Computed values

formula	space group	functional	result
tetragonal Gd2Cu2In	P4/mbm	HSE12s	conventional cell volume (Z = 2) 224.1 Å³
monoclinic Sc2WN4	Cm	r2SCAN meta-GGA	conventional cell volume 189.4 Å³; number of formula units Z 2
rhombohedral AlAsO3 (aluminium arsenite)	R-3	r2SCAN+rVV10	conventional cell volume (hexagonal axes, Z = 6) 370.2 Å³
cubic Ta2CrOs	Fm-3m	r2SCAN meta-GGA	conventional cell volume (16 atoms) 245.3 Å³; volume per atom 15.33 Å³